cubic BiGdPd in No. 216; DFT (r2SCAN) (remark: other calculations of this phase find no net moment); net magnetic moment 7.00 μB/formula unit
rhombohedral CIn7Nb2 in No. 166; DFT (r2SCAN); net magnetic moment 0.00 μB/formula unit
NaSmO2 in R-3m; DFT (r2SCAN) (remark: 4f moments left out); net magnetic moment 0.00 μB/formula unit
Fe2VF9 in P-3m1; PBE+U; net magnetic moment 0.00 μB/formula unit
RhCo3O6 in Pc; PBE+U (remark: another spin order may be lower); net magnetic moment 6.0 μB/formula unit
orthorhombic PtS2Y4 in No. 63; DFT (r2SCAN) (remark: the magnetic order is undecided); net magnetic moment 0.44 μB/formula unit
tetragonal Na3PSe4 in No. 114; r2SCAN+rVV10; net magnetic moment 0.00 μB/formula unit
NiAs-type CrTe; DFT-LDA; net magnetic moment 2.87 μB/formula unit
tetragonal Ba4CuNb2O22Pb2TaTi4 in No. 123; DFT (r2SCAN); net magnetic moment 0.00 μB/formula unit
cubic Be2IrOs in No. 225; DFT (PBE); net magnetic moment 0.00 μB/formula unit
trigonal O6Sb2U in No. 164; r2SCAN+rVV10; net magnetic moment 0.00 μB/formula unit
orthorhombic Fe3Ni6PdPt2 in No. 25; DFT-LDA (remark: another spin order may be lower); net magnetic moment 13.37 μB/formula unit
Al5Co2MnPtIr in Pm; DFT (PBEsol) (remark: another spin order may be lower); net magnetic moment 0.62 μB/formula unit
orthorhombic CoCu5 in No. 65; hybrid DFT (HSE06) (remark: another spin order may be lower); net magnetic moment 1.92 μB/formula unit
HfI3 in P-62m; hybrid DFT (HSE06); net magnetic moment 0.00 μB/formula unit
1T-PtS2; r2SCAN+D4; net magnetic moment 0.00 μB/formula unit
orthorhombic Ag8GeS6; hybrid DFT (HSE06); net magnetic moment 0.00 μB/formula unit
tetragonal Ni2Pd in No. 139; DFT (PBE); net magnetic moment 1.61 μB/formula unit
trigonal As4GeTe7 in No. 164; vdW-DF-cx; net magnetic moment 0.00 μB/formula unit
monoclinic F5MnOSr2 in No. 12; r2SCAN+U (remark: the magnetic order is undecided); net magnetic moment 4.00 μB/formula unit
C12N8S2 in Pnnm; r2SCAN+D4; net magnetic moment 0.00 μB/formula unit
tetragonal BiSnTa9W12 in No. 99; DFT (r2SCAN); net magnetic moment 0.00 μB/formula unit
monoclinic KP2S6Sm in No. 4; DFT (r2SCAN) (remark: 4f moments left out); net magnetic moment 0.00 μB/formula unit
NaTaN2 in Cm; DFT (r2SCAN); net magnetic moment 0.00 μB/formula unit